Calculated properties

Q: What does r2SCAN with HSE06's shift give for non-crystalline Ge0.41Te0.2Se0.17S0.22 (remark: a learned potential made the glass)?
A: The n(1550 nm) is 3.153.

Task: estimate the r2SCAN with HSE06's shift result for amorphous Si25Ge22Sb22Te31 (remark: a learned potential made the glass).
Answer: n(1550 nm) 4.544

Q: What does r2SCAN with HSE06's shift give for non-crystalline As0.3Se0.39S0.31 (remark: a learned potential made the glass)?
A: The n(1550 nm) is 2.643.

Task: estimate the r2SCAN with HSE06's shift result for non-crystalline As0.35Se0.45S0.2 (remark: a learned potential made the glass).
Answer: n(1550 nm) 2.698

Q: What does r2SCAN with HSE06's shift give for non-crystalline Sb0.23Te0.61Se0.16 (remark: a learned potential made the glass)?
A: The n(1550 nm) is 4.833.

Task: estimate the r2SCAN with HSE06's shift result for non-crystalline As0.07Sb0.07Te0.86 (remark: a learned potential made the glass).
Answer: n(1550 nm) 4.953

Task: estimate the r2SCAN with HSE06's shift result for non-crystalline Ge0.4Te0.53S0.07 (remark: a learned potential made the glass).
Answer: n(1550 nm) 4.327

Task: estimate the r2SCAN with HSE06's shift result for non-crystalline Ge0.08Se0.92 (remark: a learned potential made the glass).
Answer: n(1550 nm) 2.578